First-principles data

According to DFT (PBE), TiGe<sub>2</sub>O<sub>6</sub> [C2] has a unit-cell volume (18 atoms) of 284.9 Å³.